DFT results

triclinic UPCl₁₀ in #2 was studied in r2SCAN+rVV10, where its b-axis electron effective mass equals 2.8 m0 and its effective electron mass at 2° to the a* axis equals 25 m0.
monoclinic NaMn₂Mo₂O₁₀H₃ in #12 was studied in r2SCAN+U, where its electron effective mass in a direction tilted 2 degrees from the c axis equals 5.7 m0, its b-axis electron effective mass equals 14 m0 and its effective electron mass at 2° to the a* axis equals 20 m0.
Within r2SCAN, monoclinic lead thiosilicate in #14 is found to have an electron effective mass at 21° from [101] of 0.35 m0, a b-axis electron effective mass of 0.64 m0 and an effective mass mn* for electrons 26° away from the a axis of 6.2 m0.
Rb2MoIBr5 in I4mm was studied in r2SCAN+U+rVV10, where its electron effective mass in the ab plane equals 0.92 m0.
monoclinic ZnSeO₃·H₂O in #14 was studied in r2SCAN+rVV10, where its electron effective mass in a direction tilted 16 degrees from the c axis equals 3.8 m0 and its conduction-band effective mass normal to that direction equals 5.1 m0.
tetragonal BaAu₂F₁₂ in #115 was studied in r2SCAN+rVV10, where its electron effective mass in the ab plane equals 2.5 m0 and its electron effective mass along c equals 0.94 m0.
Within r2SCAN, orthorhombic LiB₆C in #38 is found to have an electron effective mass along the a axis of 0.21 m0, an electron effective mass along c of 0.32 m0 and a b-axis electron effective mass of 0.62 m0.
rhombohedral SrNi₂TeO₆ in #146 was studied in r2SCAN+U, where its electron effective mass in the ab plane equals 0.45 m0 and its electron effective mass along c equals 0.50 m0.